First-principles data

Rh4Sc4Y5 (I4/m) was studied in r2SCAN, where its CIE L* equals 74, its a* equals 3, its CIELAB b* equals -3 and its chroma (C*ab) equals 4.